Compound, Space group, Theory, Mean electron mass [m_e]
In4TeS3, Pm, r2SCAN meta-GGA, 0.35